Calculated properties

crystal & space group & method & ratio of the lowest singlet exciton's binding energy to G0W0's least direct gap [%] \\
\hline
BSe2 & P21/c & derived from G0W0 with the Bethe-Salpeter equation (from r²SCAN) and from G0W0@r²SCAN & 22.3 \\